First-principles data

P on N's site next to Sc on Ga's site in wurtzite GaN (P63mc) was studied in HSE, where its transition level above valence band (+1/0) equals 0.28 eV and its transition level below conduction band (+1/0) equals 2.92 eV.
Within DD-RSH-CAM, a Cl vacancy in C10Cl8 (octachloronaphthalene) (P2_1/c) (crystallographic site 4e, x/a = 0.25, y/b = 0.57, z/c = 0.26) is found to have a transition level above valence band (0/-1) of 3.13 eV and a transition level below conduction band (0/-1) of 0.97 eV.
Within r²SCAN with HSE06 band edges, Co substituting for Mg in LiNbO3-type magnesium metatitanate (R3c) (remark: further charges may be stable) is found to have a transition level above valence band (0/-1) of 4.07 eV and a transition level below conduction band (0/-1) of 1.04 eV.
Within r²SCAN with HSE06 band edges, Zr on Ti's site in Pb5ZrTi4O15 (Cmm2) (site 4e at 0 0.3 0.45) (remark: further charges may be stable) is found to have a transition level above valence band (+2/0) of 0.01 eV and a transition level below conduction band (+2/0) of 3.20 eV.
Within HSE, a Zn-on-Se antisite in MgZn7Se8 (F-43m) (crystallographic site 16e, x/a = 0.63, y/b = 0.63, z/c = 0.63) is found to have a transition level above valence band (+2/+1) of 1.52 eV, a transition level below conduction band (+2/+1) of 0.97 eV, a transition level above valence band (+1/0) of 1.75 eV, a transition level below conduction band (+1/0) of 0.74 eV, a transition level above valence band (0/-1) of 2.37 eV and a transition level below conduction band (0/-1) of 0.12 eV.
A Cd vacancy in Mg3CdTe4 (P-43m) was studied in r²SCAN+rVV10 with HSE06 band edges, where its transition level above valence band (-1/-2) equals 1.43 eV and its transition level below conduction band (-1/-2) equals 1.33 eV.
Pt on In's site in amorphous In2O3 (mean over sites) was studied in r²SCAN (remark: the same calculation in HSE06 failed its lab check; a learned potential made the glass), where its transition level above valence band (+1/0) equals 1.97 eV, its transition level above valence band (0/-1) equals 1.48 eV and its transition level above valence band (+1/-1) equals 1.72 eV.
Within r²SCAN+rVV10 with HSE06 band edges, Sb vacancy in ScSbTe3 (Pnma) is found to have a transition level above valence band (+1/-1) of 0.23 eV, a transition level below conduction band (+1/-1) of 0.92 eV, a transition level above valence band (-1/-3) of 0.54 eV and a transition level below conduction band (-1/-3) of 0.61 eV.